First-principles data

InBPAs in P3m1 / PET-OMAD-S (machine-learned potential) / cell volume (Z = 1) 76.25 Å³
PdAgGe in P-62m / DFT (PBEsol) / unit-cell volume 143.8 Å³ / number of atoms in the cell 9